Computed values

Formula, Space group, Method, Remark, Result
GaGeAsS, P-6m2, vdW-DF3-opt2, -, unit cell volume 187.4 Å³; number of atoms in the cell 8
cubic palladium diphosphide, Pa-3, DFT-PBEsol, -, unit cell volume (12 atoms) 184.7 Å³
monoclinic CrSn2O4(PO4)2, P21/c, r²SCAN+rVV10, -, unit cell volume 893.5 Å³; number of formula units Z 4
hexagonal Sc6PtSn2, P-62m, DFT-r2SCAN, -, unit cell volume 204.5 Å³; number of formula units Z 1; volume per atom 22.72 Å³
monoclinic Zn15GeO16, Cm, B3LYP, -, unit cell volume (64 atoms) 796.2 Å³; volume per atom 12.44 Å³
orthorhombic Cs2Cd3Te4, Ibam, r²SCAN+rVV10, -, unit cell volume 1370 Å³; number of atoms in the cell 36
Sr3GeSe, P3m1, DFT-r2SCAN, -, unit cell volume 174.6 Å³; number of formula units Z 1
tetragonal Sr2Rh4Sb3As, P-4m2, DFT-r2SCAN, -, unit cell volume (10 atoms) 213.9 Å³
Bi8B27O36F9, P1, r²SCAN+rVV10, -, unit cell volume 1069 Å³; number of atoms in the cell 80
Ca3BeGe6, Pm, r²SCAN+SOC, -, unit cell volume (10 atoms) 225.6 Å³; volume per atom 22.56 Å³
tetragonal Ba2ZrSnO6, I4/m, DFT-PBEsol, -, unit cell volume (20 atoms) 286.0 Å³
monoclinic K2NbO3(OH), Cc, DFT-r2SCAN, -, unit cell volume (Z = 4) 424.3 Å³; volume per atom 13.26 Å³
orthorhombic copper zinc silicon sulfide, -, r²SCAN0, -, unit cell volume (Z = 2) 289.1 Å³
rhombohedral Mn2Ir4HgGe, R-3m, PET-OMat-S (machine-learned potential), -, "unit cell volume (hexagonal axes, 24 atoms) 359.8 Å³"
rhombohedral PdPt3Te8, R-3, DFT (LDA), -, unit cell volume (hexagonal axes) 839.6 Å³; number of formula units Z 3
Ba5W4O15, P-3m1, DFT-r2SCAN, -, unit cell volume 330.7 Å³; number of atoms in the cell 24
Mg6GaAl, Amm2, PET-OMAD-S (machine-learned potential), -, unit cell volume (16 atoms) 327.5 Å³
monoclinic La4SeS3O4, Cm, PET-MAD-S 1.6 (machine-learned potential), -, unit cell volume 474.2 Å³; number of atoms in the cell 24; volume per atom 19.76 Å³
tetragonal rubidium cobalt fluoride, P4/mmm, DFT-PBEsol, doubtful: it relaxed to a cell whose proportions differ from the given one's by over 8%, unit cell volume (Z = 1) 67.75 Å³
cubic Be3ZnTe4, P-43m, PET-OMAD-S (machine-learned potential), -, unit cell volume 188.5 Å³; number of formula units Z 1
SrPt2, Fd-3m, DFT-r2SCAN, -, unit cell volume (24 atoms) 479.7 Å³
tetragonal KRbNa2Se2, P4mm, DFT-r2SCAN, -, unit cell volume 180.2 Å³; number of atoms in the cell 6
BaPt4Si4, I4/m, DFT-r2SCAN, -, unit cell volume 332.9 Å³; number of atoms in the cell 18
Rb2Ca2O3, P21/c, DFT-HSE06, -, unit cell volume (14 atoms) 291.2 Å³
rhombohedral Sn2Sb, R-3m, r²SCAN+rVV10, -, "unit cell volume (hexagonal axes, 18 atoms) 606.8 Å³"
Cd3ZnS4, P-43m, DFT-PBEsol, -, unit cell volume (8 atoms) 186.3 Å³
cubic Sr3PbO4, Pm-3m, DFT-HSE06, -, unit cell volume (Z = 1) 137.8 Å³; volume per atom 17.22 Å³
monoclinic Ca3La2Ag3VF18, Pm, DFT-r2SCAN, -, unit cell volume (Z = 1) 363.7 Å³; volume per atom 13.47 Å³
C24H22ClNO3, P1, r²SCAN+rVV10, -, unit cell volume 476.8 Å³; number of formula units Z 1
kesterite copper zinc germanium sulfide, -, rev-vdW-DF2, -, unit cell volume (16 atoms) 300.8 Å³
Y3VO6, R-3, DFT-r2SCAN, -, unit cell volume (hexagonal axes) 813.6 Å³; number of formula units Z 6
orthorhombic BeHCl, Cmc21, r²SCAN+rVV10, -, unit cell volume 170.2 Å³; number of atoms in the cell 12